DFT results

hybrid DFT (HSE06) predicts that PtSnSb2 (Immm) has a calculated band gap Eg of 0.00 eV.
DFT (r2SCAN) gives VFeAu (I4mm) a calculated band gap Eg of 0.00 eV.